Tl2TcCl6 (space group Fm-3m) by r2SCAN meta-GGA → conventional cell volume 963.0 Å³, number of atoms in the cell 36
MgBe3Se4 (space group P-43m) by r2SCAN meta-GGA → conventional cell volume 155.0 Å³, number of formula units Z 1, volume per atom 19.38 Å³